Q: What does EAM (force field) give for intermetallic TaCo (space group Pm-3m, no. 221) (remark: not the ground state)?
A: The unit-cell volume is 28.29 Å³, the number of atoms in the cell is 2 and the volume per atom is 14.14 Å³.

Task: estimate the r2SCAN result for A15 V3Ir.
Answer: unit-cell volume 107.6 Å³ and number of formula units Z 2

Task: estimate the r²SCAN+rVV10 result for the barium tin oxide Ba3SnO (space group Imma, no. 74).
Answer: unit cell volume 642.8 Å³ and number of formula units Z 4

Task: estimate the vdW-DF3-opt2 result for NbOIBr (space group P1, no. 1).
Answer: unit cell volume 202.4 Å³ and number of atoms in the cell 8

Q: What does HSE06+D3 give for SnGeSeS (space group R3m, no. 160)?
A: The cell volume V (hexagonal axes, 12 atoms) is 288.5 Å³ and the volume per atom is 24.04 Å³.

Task: estimate the PBEsol result for BaMg2AsBi (space group P3m1, no. 156).
Answer: cell volume V (Z = 1) 148.8 Å³

Task: estimate the r²SCAN+rVV10 result for the lithium indium aluminum silicide Li2InAlSi2 (space group I-42d, no. 122).
Answer: volume of the unit cell 444.0 Å³ and number of formula units Z 4

Task: estimate the PBEsol result for Hg2SiGeSe2 (space group Pc, no. 7).
Answer: unit-cell volume 277.9 Å³, number of formula units Z 2 and volume per atom 23.16 Å³